Calculated properties

r2SCAN+rVV10 shifted to the HSE06 gap run on TlZrS2Cl (P21/m) finished: theoretical absorption onset energy minus bandgap = 0.38 eV, energy at which direct absorption first reaches 10 per micrometre = 2.80 eV, 589 nm absorption coefficient due to k-conserving transitions = 0.47 per μm, ideal solar cell efficiency for a 0.5 μm thick absorber with direct absorption only = 16.9 %
r2SCAN+U run on K₂FeF₅·H₂O (C2/c, No. 15) finished: electron occupation of the 1s subshell per hydrogen atom = 0.3, hydrogen 1s band centre (filled states only, valence band top at zero) = -6.75 eV, electron occupation of the 2p subshell per fluorine atom = 5.7, fluorine 2p band centre (filled states only, valence band top at zero) = -1.95 eV